Calculated properties

LDA predicts that V2SSe3 (space group P3m1) has a magnetic moment per formula unit of 0.48 μB.
r2SCAN+rVV10 gives TaWCo3Cu (space group R3m) (remark: another spin order may be lower) a net magnetic moment of 6.34 μB/formula unit.
r2SCAN+rVV10 predicts that CuCdScO3 (space group R3m) has a net magnetic moment of 0.00 μB/formula unit.
PBEsol gives ZnSn2CuO4 (space group P4mm) a total spin moment of 0.00 μB per formula unit.
r2SCAN predicts that ZrNbFe4 (space group F-43m) has a net magnetisation per formula unit of 7.59 Bohr magnetons.
r2SCAN gives Mg2Ir5BeB2 (space group P4/mbm) a net moment per formula unit of 0.00 μB.
AM05 gives Sc5Pb3 (space group P63/mcm) a magnetic moment per formula unit of 0.00 μB.
r2SCAN gives YRu3Si2 (space group P6/mmm) a magnetic moment per formula unit of 0.95 μB.
r2SCAN predicts that Ba5Mg44P10 (space group Cmmm) has a magnetic moment of 0.00 μB per formula unit.
PBEsol gives PdIn2Te3 (space group Immm) a magnetic moment of 0.00 μB per formula unit.
PBE+U gives Tl3CrF6 (space group Fm-3m) (remark: other calculations of this phase find no net moment) a magnetic moment per formula unit of 3.0 μB.
r2SCAN predicts that KAuHg (space group C2/m) has a total spin moment of 0.00 μB/formula unit.
r2SCAN gives Co2PbF10 (space group C2) a net moment per formula unit of 0.00 μB.
r2SCAN gives Mg2CdS3 (space group P3m1) a net moment per formula unit of 0.00 μB.
r2SCAN+rVV10 predicts that As2S3 (space group Ia-3) has a net magnetic moment of 0.00 μB/formula unit.
r2SCAN gives V3W3B8 (space group Pmm2) a total spin moment of 0.00 μB/formula unit.